First-principles data

At the r²SCAN level, Cu2BeSiS4 (space group I-42m) (at 300 K) shows a grain-interior phonon thermal conductivity parallel to a at 100 nm grain size of 5.5 W m-1 K-1, an intragranular κ_lat along the b axis (grain size 100 nm) of 5.5 W m-1 K-1 and an intragranular κ_lat along the c axis (grain size 100 nm) of 3.3 W m-1 K-1.

According to r²SCAN, rhombohedral LaNb2Co9 (space group R-3m, No. 166) has a partial DOS of La 5d states at EF per eV and La atom of 0.51, a partial DOS of La 4f states at EF per eV and La atom of 0.13, a partial DOS of Nb 4d states at EF per eV and Nb atom of 1.28 and a partial DOS of Co 3d states at EF per eV and Co atom of 1.19.